Computed values

* LaSn2Te4 [Cmcm, No. 63], 119Sn Mössbauer parameters: r²SCAN+rVV10 isomer shift against CaSnO3 or SnO2 (Sn) 3.18 mm/s, quadrupole splitting (Sn) 0.69 mm/s, field gradient Vzz (Sn) -8.25 ×10²¹ V/m², field gradient's asymmetry (Sn) 0.20
* Al13O20 [C2/m], compare: mixture: LDA against the same mixture relaxed again energy in LDA above the mixture of its competing phases 79 meV per atom
* GdO7SbY2 [Cmcm, No. 63]: r2SCAN meta-GGA volume 13.3 Å³ per atom
* YbIn2O(BO3)2 [C2]: r2SCAN meta-GGA magnetisation 0.028 T, spin polarisation at Fermi level -86 %
* BaMn2O8 [Fddd, No. 70]: r2SCAN meta-GGA isochoric specific heat at 298 K 0.536 J/(g K)
* Ga3La2Rh [Cm, No. 8]: r2SCAN meta-GGA field gradient Vzz (Rh) -4.44 ×10²¹ V/m², field gradient's asymmetry (Rh) 0.20
* PtSe2 monolayer/PdTe2: r²SCAN+rVV10 unrelaxed work of separation 0.294 J/m², spacing 3.239 Å, work function of the contact 4.801 eV, change of vacuum level on adding the sheet 0.075 eV
* O2Rb2Sn [P212121, No. 19], absolute temperature 300 K: r2SCAN meta-GGA median free path (heat carriers) 11 nm, median speed (heat carriers) 1.6 km/s, median lifetime (heat carriers) 6.9 ps